Simulation summary

Compound & Space group & Theory & Remark & Result \\
\hline
calcite-type VBO3 & R-3c, rhombohedral & vdW-DF-cx & - & volume of the conventional unit cell (hexagonal axes, 30 atoms) 265.5 Å³ \\
KNa2Cu3P2 & R-3m & r²SCAN+rVV10 & - & volume of the conventional unit cell (hexagonal axes, Z = 3) 457.9 Å³ \\
Cs3H2F & I4/mmm, tetragonal & PET-MAD-S 1.6 (machine-learned potential) & - & volume of the conventional unit cell 360.4 Å³; number of atoms in the cell 12; volume per atom 30.03 Å³ \\
RaPbSe2 & R-3m & PET-MAD-S 1.6 (machine-learned potential) & - & volume of the conventional unit cell (hexagonal axes, Z = 3) 417.9 Å³; volume per atom 34.82 Å³ \\
tetragonal PbTiO3 & P4mm, tetragonal & SevenNet-0 (machine-learned potential) & doubtful: it relaxed to a cell whose proportions differ from the given one's by over 8% & volume of the conventional unit cell (5 atoms) 71.31 Å³ \\
demicheleite-(I) (BiSI) & - & PBE+D3 & - & volume of the conventional unit cell 358.3 Å³; number of formula units Z 4; volume per atom 29.86 Å³ \\
Ba4MgSnNb2O12 & R-3m & r²SCAN & - & volume of the conventional unit cell (hexagonal axes, Z = 3) 828.6 Å³; volume per atom 13.81 Å³ \\
NiPt2 & Fm-3m, cubic & GGA-PBEsol & - & volume of the conventional unit cell 183.0 Å³; number of formula units Z 4 \\
Re2RuB2 & P63/mmc, hexagonal & r²SCAN & - & volume of the conventional unit cell (10 atoms) 111.0 Å³; volume per atom 11.10 Å³ \\
gahnite (ZnAl2O4) & - & GGA-PBEsol & - & volume of the conventional unit cell 531.0 Å³; number of atoms in the cell 56 \\
AgSc2AlO5 & P3m1, trigonal & r²SCAN+rVV10 & - & volume of the conventional unit cell (Z = 1) 106.7 Å³ \\
BaPtZn2Ge & I4mm & optB88-vdW & - & volume of the conventional unit cell (Z = 2) 217.5 Å³ \\
vacancy-ordered double perovskite Rb2PtCl6 & Fm-3m, cubic & rev-vdW-DF2 & - & volume of the conventional unit cell (36 atoms) 971.8 Å³ \\
otavite (CdCO3) & - & vdW-DF3-opt2 & - & volume of the conventional unit cell (hexagonal axes) 345.6 Å³; number of formula units Z 6 \\
Ta6O & C2/m & SevenNet-0 (machine-learned potential) & - & volume of the conventional unit cell (Z = 2) 234.3 Å³ \\
Sn2Si4CGe5 & P3m1 & r²SCAN & - & volume of the conventional unit cell 260.9 Å³; number of formula units Z 1 \\
chalcopyrite CdGeAs2 & - & r²SCAN & - & volume of the conventional unit cell (Z = 4) 404.9 Å³; volume per atom 25.30 Å³ \\
Ca3S2Te & P-3m1 & GGA-PBEsol & - & volume of the conventional unit cell (Z = 1) 150.2 Å³ \\
Ni6Ag3Cd2In13 & P-3m1, trigonal & r²SCAN & - & volume of the conventional unit cell 470.6 Å³; number of formula units Z 1 \\
Sc2AlGe2 & C2/m, monoclinic & r²SCAN & - & volume of the conventional unit cell 368.4 Å³; number of formula units Z 4; volume per atom 18.42 Å³ \\
Mg3Sc4Rh & P4/mmm, tetragonal & SOGGA11 & - & volume of the conventional unit cell (Z = 1) 185.1 Å³ \\
CaGeO3 & R-3c, rhombohedral & r²SCAN & - & volume of the conventional unit cell (hexagonal axes) 312.0 Å³; number of atoms in the cell 30 \\
HfTiSbSe6 & P2/m, monoclinic & r²SCAN+rVV10 & - & volume of the conventional unit cell 450.0 Å³; number of atoms in the cell 18; volume per atom 25.00 Å³ \\
Ir2Co2PdAl5 & C2/m, monoclinic & PET-OMat-S (machine-learned potential) & - & volume of the conventional unit cell (Z = 2) 263.3 Å³ \\
hexagonal WC & - & r²SCAN & - & volume of the conventional unit cell 20.82 Å³; number of formula units Z 1 \\
Ti3Sn & Cmcm & GGA-PBE & - & volume of the conventional unit cell (Z = 4) 288.1 Å³ \\
BeCd3Te3S & Cm, monoclinic & GGA-PBEsol & - & volume of the conventional unit cell (Z = 2) 449.1 Å³ \\
Cu2CdSnTeSe3 & Cm, monoclinic & HSE06+D3 & - & volume of the conventional unit cell (16 atoms) 398.2 Å³ \\
BaPd4O8 & R-3m, rhombohedral & SevenNet-l3i5 (machine-learned potential) & - & volume of the conventional unit cell (hexagonal axes) 630.9 Å³; number of atoms in the cell 39 \\
orthorhombic perovskite YScO3 & - & HSE & - & volume of the conventional unit cell (20 atoms) 243.8 Å³ \\
Mg3Hg4Cd8SnS16 & Pm, monoclinic & HSEsol & - & volume of the conventional unit cell (Z = 1) 785.0 Å³ \\
Li2AlBSe4 & I-4, tetragonal & r²SCAN+D4 & - & volume of the conventional unit cell (Z = 2) 324.8 Å³ \\